Sr3GdCoO6 (R-3c) by r2SCAN+U → energy above hull 0.0 meV/atom, density 6.24 g/cm³
CsRbBeI4 (P21/m) by r2SCAN+rVV10 → energy above hull 0.0 meV/atom, cohesive energy 2.95 eV/atom, density 4.24 g/cm³, formation energy with spin-orbit coupling -1.314 eV/atom
RbKMnCl4 (P21/m) by r2SCAN+U+rVV10 → energy above hull 47 meV/atom, density 2.54 g/cm³
Na3PaSn2S6 (C2/m) by r2SCAN meta-GGA → energy above hull 19 meV/atom, cohesive energy 4.10 eV/atom, density 4.24 g/cm³, formation energy with spin-orbit coupling -1.277 eV/atom
InZrBr5 (C2/c) by r2SCAN+rVV10 → energy above hull 84 meV/atom, cohesive energy 3.57 eV/atom, density 4.46 g/cm³
MgZn2Br6 (C2/c) by r2SCAN+rVV10 → energy above hull 34 meV/atom, cohesive energy 2.77 eV/atom, density 4.32 g/cm³
C11H16Cl2N2OPd (C2) by r2SCAN+rVV10 → energy above hull 193 meV/atom, cohesive energy 4.51 eV/atom, density 1.90 g/cm³
Rb3In2Sb3 (Cmcm) by r2SCAN+rVV10 → energy above hull 23 meV/atom, cohesive energy 2.52 eV/atom, density 4.83 g/cm³, formation energy with spin-orbit coupling -0.504 eV/atom
GdAtCl2 (C2/m) by r2SCAN+rVV10 → energy above hull 49 meV/atom, density 5.05 g/cm³, formation energy with spin-orbit coupling -2.133 eV/atom
DyHoMgS4 (Imma) by r2SCAN meta-GGA (remark: 4f levels left out) → energy above hull 8 meV/atom, density 4.65 g/cm³
CsKMoF6 (P-31c) by r2SCAN+U → energy above hull 40 meV/atom, density 3.11 g/cm³
Ag2HgPdCl6 (P-1) by r2SCAN+rVV10 → energy above hull 37 meV/atom, cohesive energy 2.64 eV/atom, density 5.16 g/cm³, formation energy with spin-orbit coupling -0.696 eV/atom
Li3CeBi2S6 (C2/m) by r2SCAN meta-GGA → energy above hull 8 meV/atom, cohesive energy 3.84 eV/atom, density 4.86 g/cm³
NaAg2ICl6 (P1) by r2SCAN+rVV10 → energy above hull 73 meV/atom, cohesive energy 2.46 eV/atom, density 3.66 g/cm³, formation energy with spin-orbit coupling -0.776 eV/atom
BaBr2F8 (I-4) by r2SCAN meta-GGA → energy above hull 0.0 meV/atom, cohesive energy 2.93 eV/atom, density 3.98 g/cm³
CoGa(BO3)2 (R-3) by r2SCAN+U → energy above hull 29 meV/atom, density 4.98 g/cm³
C4H6N11NaO2 (C2/c) by r2SCAN+rVV10 → energy above hull 284 meV/atom, cohesive energy 4.51 eV/atom, density 1.79 g/cm³
Cs2HgSeBr6 (I4/mmm) by r2SCAN+rVV10 → energy above hull 41 meV/atom, cohesive energy 2.44 eV/atom, density 4.77 g/cm³, formation energy with spin-orbit coupling -1.051 eV/atom
Ba2Sn3S8 (C2/m) by r2SCAN+rVV10 → energy above hull 75 meV/atom, cohesive energy 4.14 eV/atom, density 4.14 g/cm³, formation energy with spin-orbit coupling -1.098 eV/atom
Ga(PHS3)(SH) (P1) by r2SCAN+rVV10 → energy above hull 87 meV/atom, cohesive energy 3.26 eV/atom, density 2.34 g/cm³
KCaLaH6 (P-6) by r2SCAN meta-GGA → energy above hull 17 meV/atom, cohesive energy 2.90 eV/atom, density 2.97 g/cm³
Bi2MnSe4 (C2/m) by r2SCAN+rVV10 → energy above hull 1 meV/atom, cohesive energy 3.34 eV/atom, density 7.09 g/cm³, formation energy with spin-orbit coupling -0.505 eV/atom
Cs2ScF5 (P4/mmm) by r2SCAN meta-GGA → energy above hull 19 meV/atom, cohesive energy 4.91 eV/atom, density 3.66 g/cm³
ordered Hg0.5Zn0.5S (I-42d) by r2SCAN meta-GGA → energy above hull 22 meV/atom, cohesive energy 2.55 eV/atom, density 6.09 g/cm³, formation energy with spin-orbit coupling -0.597 eV/atom